Simulation summary

[PBEsol+DMFT] HfTi2N (Cmmm): electronic heat capacity coefficient γ = 3.856 mJ/(mol K²)